Simulation summary

Task: estimate the r2SCAN+rVV10 result for Al2CdSiP4 (No. 121).
Answer: unit cell volume (Z = 2) 331.4 Å³

Task: estimate the r2SCAN result for CoFeB2 (No. 31).
Answer: unit cell volume (Z = 2) 62.63 Å³

Task: estimate the r2SCAN result for WMoO6 (P4cc).
Answer: unit cell volume (16 atoms) 217.0 Å³

Q: What does r2SCAN give for Al3Ga5As8 (No. 8)?
A: The unit cell volume (32 atoms) is 729.7 Å³ and the volume per atom is 22.80 Å³.

Q: What does PBEsol+U give for ZnCdMgO3 (No. 8)?
A: The volume of the conventional unit cell is 152.2 Å³ and the number of atoms in the cell is 12.

Q: What does N12 give for AuCaSi3 (No. 107)?
A: The cell volume is 175.9 Å³, the number of formula units Z is 2 and the volume per atom is 17.59 Å³.

Task: estimate the HSE06 result for CaUO4 (R-3m).
Answer: volume of the conventional unit cell (hexagonal axes, Z = 3) 226.4 Å³

Task: estimate the r2SCAN+rVV10 result for K2CsAs (No. 225).
Answer: cell volume 548.0 Å³ and number of formula units Z 4

Q: What does r2SCAN-L give for Ga3InNSb3 (No. 156)?
A: The cell volume is 209.4 Å³ and the number of atoms in the cell is 8.

Task: estimate the HSE06 result for Zr4PtIn2Ga (I4/mmm).
Answer: unit-cell volume (32 atoms) 643.2 Å³

Task: estimate the r2SCAN+rVV10 result for Ce2NaRb3Te6 (No. 12).
Answer: volume of the conventional unit cell 920.4 Å³, number of formula units Z 2 and volume per atom 38.35 Å³

Q: What does r2SCAN give for GaNi4Zr2Sb (No. 164)?
A: The volume of the conventional unit cell (Z = 1) is 121.0 Å³ and the volume per atom is 15.13 Å³.